First-principles data

Within DFT-PBEsol, InGa$_{6}$Sb$_{5}$As$_{2}$ (#160) is found to have a cell volume (hexagonal axes) of 1161 Å³ and a number of atoms in the cell of 42.

Within DFT-PBEsol, Ti$_{5}$Ni$_{3}$Pd$_{3}$Al (#44) is found to have a volume of the unit cell (Z = 2) of 333.2 Å³.

K$_{3}$In$_{2}$I$_{5}$ (#12) was studied in N12, where its unit-cell volume (20 atoms) equals 882.0 Å³.

Within DFT-r2SCAN, YAgSe$_{2}$ (#19) is found to have a cell volume (16 atoms) of 398.7 Å³.

Rh$_{2}$W$_{3}$O$_{12}$ (#148) was studied in r²SCAN+U, where its unit cell volume (hexagonal axes) equals 1745 Å³ and its number of atoms in the cell equals 102.

Within DFT-PBE, Ba$_{2}$SrHfTi$_{2}$O$_{9}$ (#65) is found to have a volume of the conventional unit cell of 404.3 Å³, a number of atoms in the cell of 30 and a volume per atom of 13.48 Å³.

Ta$_{5}$Mo$_{4}$Ni (#123) was studied in SevenNet-0 (machine-learned potential), where its unit cell volume equals 165.0 Å³ and its number of atoms in the cell equals 10.

Within PBE+D3(BJ), Zr$_{2}$S$_{2}$SeTe (#6) is found to have a unit-cell volume of 146.4 Å³ and a number of formula units Z of 1.